YbCr2Al20 [Fd-3m]
functional: DFT (r2SCAN)
remark: metallic, and in good metals electrons carry most of the heat
Pugh's ratio B/G: 1.54
longitudinal speed of sound: 6.80 km/s
S-wave velocity V_S: 4.01 km/s
average speed of sound: 4.44 km/s
Debye temperature T_D: 525 K
minimum lattice contribution to the thermal conductivity: 1.3 W/mK

Mg₂Pt₅Ga [Pbam]
functional: DFT (r2SCAN)
mean atomic volume: 15.0 A^3/atom

ScRhSi₂ (001) [Pnma], Sc termination above Si
functional: DFT (r2SCAN)
direction-averaged surface stress (tensile positive): 2.0 N/m

Mn4Co8ZnIn3 [Pm-3m], +1% biaxial strain in the (110) plane, other dimensions held
functional: hybrid DFT (HSE06)
magnetic moment: 1.78 μB per atom

BaAg2GeSe4 [I222]
functional: r²SCAN+rVV10 and r²SCAN
remark: signs depend on the cell's orientation
piezoelectric constant e14: -0.01 C m⁻²
piezoelectric constant e25: 0.13 C m⁻²
piezoelectric constant e36: 0.05 C m⁻²

Mn₂Cm₃Sb₃O₁₄ [R-3m]
functional: r²SCAN+U
m_h (∥ ab): 10 m_0
effective mass of holes in the c direction: 8.9 m_0

TaNiIrAl [I-4m2]
functional: DFT (r2SCAN)
Fermi-level DOS including spin-orbit effects: 0.08 per eV per atom
atomisation energy per atom including spin-orbit effects: 6.17 eV/atom

LaCrSbO₆ [Cc]
functional: r²SCAN+U and HSE06
maximum squared thickness-shear coupling factor: 1.3 %
largest thin-film piezoelectric coefficient e_31,f: 0.36 C m⁻²
maximum harvesting FOM (e_31,f)²/(ε_0ε_r): 0.89 GPa